DFT results

cubic Hf2FeCu (Fm-3m, No. 225) / HSE06 hybrid DFT / total magnetic moment per formula unit 0.20 μB
tetragonal Rb2LuInF6 (I4/m, No. 87) / r2SCAN+rVV10 / total spin moment 0.00 μB per formula unit
orthorhombic Ba2CaAs2 (Ibam, No. 72) / GGA-PBE / net moment per formula unit 0.00 μB
tetragonal BaRh2P2 (I4/mmm, No. 139) / r2SCAN meta-GGA / total magnetic moment 0.00 μB per formula unit
Bi2Te3-type In2Te3 / rev-vdW-DF2 / magnetic moment per formula unit 0.00 μB
monoclinic SrNb2O6 (P21, No. 4) / r2SCAN meta-GGA / magnetic moment per formula unit 0.00 μB
orthorhombic Fe7Pd (Cmmm, No. 65) / DFT-LDA (remark: another spin order may be lower) / magnetic moment 17.2 μB/formula unit
rhombohedral CaLa2Y (R-3m, No. 166) / r2SCAN meta-GGA / magnetic moment 0.00 μB/formula unit
triclinic Mg2Zn2GeSi2As6S (P1, No. 1) / r2SCANh / total spin moment per formula unit 0.00 μB
hexagonal Zr5As3O (P63/mcm, No. 193) / r2SCAN meta-GGA / magnetic moment per formula unit 0.00 μB
Eu2Cu4GeSi3 (P4mm) / PBE+U / total magnetic moment 0.00 μB/formula unit
orthorhombic V3ZnO6 (Cmmm, No. 65) / r2SCAN meta-GGA (remark: another spin order may be lower) / net magnetisation per formula unit 4.25 Bohr magnetons
monoclinic CaLaIr2P (C2, No. 5) / r2SCAN meta-GGA / net magnetisation per formula unit 0.00 Bohr magnetons
Hg2Mn2N (Cmmm) / TPSS / magnetic moment 0.00 μB per formula unit
Ag2CoSn (Pm) / DFT-LDA (remark: another spin order may be lower) / magnetic moment 1.26 μB/formula unit
tetragonal FrRu2P2 (I4/mmm, No. 139) / r2SCAN meta-GGA / magnetic moment 0.00 μB/formula unit
tetragonal Nb2Ni5Cu (P4/mmm, No. 123) / r2SCAN meta-GGA / total magnetic moment per formula unit 0.00 μB
tetragonal RbCeCu2F8 (I422, No. 97) / r2SCAN+U / total magnetic moment per formula unit 1.00 μB
rutile MnF2 (P42/mnm, No. 136) / optB88-vdW (remark: in its own antiferromagnetic order) / net magnetic moment 0.00 μB per formula unit
La3Au3As4 (P-3m1) / r2SCAN+rVV10 / magnetic moment 0.00 μB/formula unit
Sr3MnO4 (Pca21) / r2SCAN meta-GGA / total magnetic moment 0.00 μB/formula unit
rhombohedral NiVF6 (R-3, No. 148) / GGA-PBEsol (remark: not the ground state) / magnetic moment 2.97 μB per formula unit
Mo4MnSi3 (I4/mcm) / r2SCAN meta-GGA / magnetic moment per formula unit 0.00 μB
Na2InAlSe4 (I-4) / r2SCAN+rVV10 / magnetic moment 0.00 μB/formula unit